Crystal & Symmetry & Method & Remark & Excess enthalpy over a mechanical mixture of C2/m Y2OBr2 and C2/m Y2OI2 [meV per atom] \\
\hline
Y2OIBr & C2/m & r2SCAN-L & doubtful: it includes the strain energy of another functional's geometry & -2.261 \\